DFT results

P replacing S in ZrS2 in R-3m, No. 166 (site 6c at 0 0 0.38, in the growth that favours it most) was studied in r2SCAN+rVV10 with HSE06 band edges, where its formation energy with the Fermi level at midgap equals 1.82 eV. Within r2SCAN shifted to the HSE06 gap, Sr4Zr4O11 in P1, No. 1 is found to have a theoretical absorption threshold measured from the band-gap energy of 0.16 eV, a threshold energy for direct absorption of 10 per micrometer of 1.72 eV, a direct-transition absorption coefficient α(589 nm) of 7.3 per μm and a photovoltaic efficiency limit of a 0.5 μm film from direct optical transitions of 27.9 %.